Computed values

Crystal; Space group; System; Method; Result
Y₆C₂Te₃S; No. 12; -; DFT-r2SCAN; "energy above hull (E_hull) 2 meV per atom; E_coh 5.54 eV/atom; density of states at the Fermi level 0.34 per eV per atom; bare Sommerfeld coefficient 9.6 mJ/(mol K²); mass density 5.78 g/cm3; formation energy with SOC -1.396 eV/atom"
Zr3MnFe8; R3m; -; DFT-r2SCAN; "energy above hull (E_hull) 0.0 meV per atom; E_coh 4.98 eV/atom; density of states at the Fermi level 0.40 per eV per atom; bare Sommerfeld coefficient 11.4 mJ/(mol K²); mass density 7.48 g/cm3"
CaNiNb₂N₄; No. 63; -; DFT-r2SCAN; "energy above hull (E_hull) 53 meV per atom; E_coh 5.88 eV/atom; density of states at the Fermi level 0.31 per eV per atom; bare Sommerfeld coefficient 5.84 mJ/(mol K²); mass density 6.35 g/cm3"
CaFe₂Sb₂(PO₄)₆; No. 148; -; r2SCAN+U; "heat capacity C_v at 50 K 77 J/(mol K); heat capacity C_v at 100 K 217 J/(mol K); heat capacity C_v at 200 K 434 J/(mol K); heat capacity C_v at 298 K 564 J/(mol K); heat capacity C_v at 600 K 749 J/(mol K); heat capacity C_v at 1000 K 822 J/(mol K)"
Nb₂RhAu₂(001) slab; No. 71; 14.3 Å film; PBEsol+DMFT; γ_el 12.585 mJ/(mol K²)
Ce₂Zn₃Ge₆; No. 63; -; DFT-r2SCAN; "energy above hull (E_hull) 0.0 meV per atom; E_coh 3.69 eV/atom; density of states at the Fermi level 0.31 per eV per atom; bare Sommerfeld coefficient 7.9 mJ/(mol K²); mass density 6.91 g/cm3"
Na₄Mn₃TiSe₈; No. 166; -; DFT-r2SCAN; "energy above hull (E_hull) 2 meV per atom; E_coh 3.56 eV/atom; density of states at the Fermi level 0.34 per eV per atom; bare Sommerfeld coefficient 12.8 mJ/(mol K²); mass density 4.51 g/cm3"
HfZr₅Ga₃; No. 193; -; DFT-r2SCAN; "energy above hull (E_hull) 54 meV per atom; E_coh 5.28 eV/atom; density of states at the Fermi level 0.90 per eV per atom; bare Sommerfeld coefficient 19.08 mJ/(mol K²); mass density 7.85 g/cm3; formation energy with SOC -0.467 eV/atom"
CaYGa; P63/mmc; -; DFT-r2SCAN; "energy above hull (E_hull) 34 meV per atom; E_coh 3.49 eV/atom; density of states at the Fermi level 0.12 per eV per atom; bare Sommerfeld coefficient 0.87 mJ/(mol K²); mass density 4.22 g/cm3"
Ba₂InAlSe₅; No. 36; -; r2SCAN+rVV10; "heat capacity C_v at 50 K 97.2 J/(mol K); heat capacity C_v at 100 K 163.8 J/(mol K); heat capacity C_v at 200 K 203.4 J/(mol K); heat capacity C_v at 298 K 214.2 J/(mol K); heat capacity C_v at 600 K 221.4 J/(mol K); heat capacity C_v at 1000 K 223.2 J/(mol K)"
CaRh₄In₃; No. 123; -; DFT-r2SCAN; "energy above hull (E_hull) 0.0 meV per atom; E_coh 4.43 eV/atom; density of states at the Fermi level 0.17 per eV per atom; bare Sommerfeld coefficient 3.20 mJ/(mol K²); mass density 9.72 g/cm3"
YPdSn₂; No. 129; -; DFT-r2SCAN; "energy above hull (E_hull) 42 meV per atom; E_coh 4.39 eV/atom; density of states at the Fermi level 0.29 per eV per atom; bare Sommerfeld coefficient 2.76 mJ/(mol K²); mass density 7.67 g/cm3; formation energy with SOC -0.706 eV/atom"
Pd₂PtSn; No. 123; -; PBEsol+DMFT; γ_el 1.832 mJ/(mol K²)
Ti2MoP2; P4/mbm; -; DFT-r2SCAN; "energy above hull (E_hull) 105 meV per atom; E_coh 5.37 eV/atom; density of states at the Fermi level 0.52 per eV per atom; bare Sommerfeld coefficient 6.15 mJ/(mol K²); mass density 5.97 g/cm3"
BaCrP2O7; P-1; -; r2SCAN+U; "lattice vibrational entropy at 50 K 19 J/(mol K); lattice vibrational entropy at 100 K 60 J/(mol K); lattice vibrational entropy at 200 K 139 J/(mol K); lattice vibrational entropy at 298 K 205 J/(mol K); lattice vibrational entropy at 600 K 353 J/(mol K); lattice vibrational entropy at 1000 K 481 J/(mol K)"
DyCoSi; No. 129; -; PBEsol+DMFT; γ_el 9.570 mJ/(mol K²)